1T-TiSe2 (space group P-3m1) by r2SCAN+D3(BJ) => unit cell volume (Z = 1) 65.32 Å³